First-principles data

C2Sc4Se [Cmcm, no. 63] was studied in r²SCAN, where its conventional cell volume equals 451.4 Å³ and its number of atoms in the cell equals 28.
Within r²SCAN, CdCrO7S [P-1, no. 2] is found to have a volume of the conventional unit cell of 339.2 Å³ and a number of formula units Z of 2.